Calculated properties

crystal  symmetry  functional  formation energy [eV/atom]  observed
Co3B2  #31  r2SCAN  -0.2  -
bismoclite (BiOCl)  -  SCAN+rVV10  -1.4  formation enthalpy = -366.9 kJ/mol, or -1.268 eV/atom (298.15 K)